Computed values

(AsF3)(BF3) (P212121) by r²SCAN+rVV10 → theoretical density 2.77 g cm⁻³, energy relative to competing phases 16 meV/atom, cohesive energy 4.47 eV/atom
amorphous Si4O5N2, interstitial O by HSE06 (remark: this method missed its lab check in oxides; a learned potential made the glass; HSE06 spreads holes too much in silica; only 3 of 6 sites gave a value) → standard deviation over sites of the vertical charge transition level above the VBM, charge +1 to 0 0.90 eV
Sn4PdRhSr2 (Amm2, no. 38) by r2SCAN → plasma frequency 4.47 eV, RMS Fermi velocity 7.06 ×10⁵ m/s, ρλ 17.9 ×10⁻¹⁶ Ω m², minimum plasma energy ħω_p 3.85 eV, largest intraband plasma frequency 4.91 eV, resistivity scaling figure of merit ρλ for the best axis 14.5 ×10⁻¹⁶ Ω m²
trigonal ZnSr<sub>2</sub>O<sub>3</sub> (No. 164) by r2SCAN → electron band mass 0.35 m0
Co2CuGe2 (Pmma) by r2SCAN → ω<sub>p</sub>,min over all directions 3.03 eV, plasma frequency maximized over polarization directions 6.41 eV, plasma frequency along the a axis 4.09 eV, ω<sub>p</sub>,b 6.41 eV, plasma frequency along the c axis 3.03 eV, v<sub>F</sub> (rms) 5.13 10⁵ m/s
trigonal VSTe (No. 156) by HSE06 → DOS within ~0.2 eV of E<sub>F</sub> 0.289 states/eV per atom, spin polarization near E<sub>F</sub> 46.35 %, maximum site-projected spin moment 1.660 μB
rhombohedral Au<sub>2</sub>NiSr<sub>6</sub> (No. 148) by r2SCAN → stiffness coefficient c<sub>11</sub> 28.2 GPa, stiffness coefficient c<sub>12</sub> 10.1 GPa, stiffness coefficient c<sub>13</sub> 11.9 GPa, stiffness coefficient c<sub>33</sub> 30.8 GPa, stiffness coefficient c<sub>44</sub> 9.4 GPa, stiffness coefficient c<sub>14</sub> 1.8 GPa
cubic PtRb<sub>2</sub>H<sub>6</sub> (No. 225) by r²SCAN+SOC → magnitude of the valence-band spin splitting 0.00 meV, spin-splitting parameter α of the valence band 0.00 eV Å, spin splitting of the conduction band 0.00 meV, CB spin-splitting coefficient α 0.00 eV Å
tetragonal Mo<sub>2</sub>W (No. 123) by r2SCAN → cell volume per atom 15.7 Å3/atom
monoclinic XeC<sub>2</sub>O<sub>4</sub>F<sub>2</sub> (No. 12) by HSE06+BSE → binding energy of the lowest Q = 0 exciton 4.073 eV
ZnGa2Te3S (P1) by r²SCAN+rVV10 (remark: without LO-TO splitting) → highest phonon wavenumber at q = 0 (without LO–TO splitting) 317 1/cm
orthorhombic GaCu<sub>5</sub>Se<sub>6</sub> (No. 42) by r2SCAN → plasma frequency 2.75 eV, RMS Fermi velocity 2.92 ×10⁵ m/s, ρλ 21.2 ×10⁻¹⁶ Ω m², minimum plasma energy ħω_p 2.42 eV, largest intraband plasma frequency 3.06 eV, resistivity scaling figure of merit ρλ for the best axis 18.3 ×10⁻¹⁶ Ω m²